{"compound": "Sn₂AgSe₄", "space_group": "I4̄", "method": "r2SCAN+rVV10", "λ_dip (reflectance) [nm]": 410, "dip reflectance [%]": 26}
{"compound": "Cr₂Mn₃O₈", "space_group": "C2/m", "method": "r2SCAN+U", "C44 [GPa]": 84.4, "C55 [GPa]": 83.7, "C66 [GPa]": 94.5, "C15 [GPa]": -18.4, "C25 [GPa]": -8.0, "C35 [GPa]": -35.4}